compound  space group  theory  remark  result
rhombohedral titanium cobalt ruthenium silicide (Ti2CoRuSi2)  R3m  SevenNet-0 (machine-learned potential)  doubtful: it relaxed to a cell whose proportions differ from the given one's by over 8%  shear modulus (Hill average) 40.18 GPa; Young's modulus (Hill average) 111.9 GPa; elastic constant C11 271.8 GPa; elastic constant C12 151.6 GPa; elastic constant C13 115.6 GPa; elastic constant C33 254.5 GPa
monoclinic thallium yttrium bismuth sulfide (Tl2YBiS4)  P2/m  AM05  -  shear modulus (Hill average) 26.24 GPa; Young's modulus (Hill average) 66.21 GPa; Poisson's ratio (Hill average) 0.262; longitudinal speed of sound in a polycrystal 3.518 km/s; transverse speed of sound in a polycrystal 1.999 km/s
hexagonal intermetallic RuIr2Co9  P-6m2  MACE-MPA-0 (machine-learned potential)  -  shear modulus (Hill average) 114.4 GPa; Young's modulus (Hill average) 294.7 GPa; elastic constant C11 423.6 GPa; elastic constant C12 170.4 GPa; elastic constant C13 120.9 GPa; elastic constant C33 414.9 GPa
rhombohedral ordered Sn0.6Ge0.2Si0.2  R3m  MACE-MPA-0 (machine-learned potential)  -  shear modulus (Hill average) 15.19 GPa; Young's modulus (Hill average) 41.05 GPa; elastic constant C11 69.62 GPa; elastic constant C12 37.54 GPa; elastic constant C13 31.29 GPa; elastic constant C33 74.98 GPa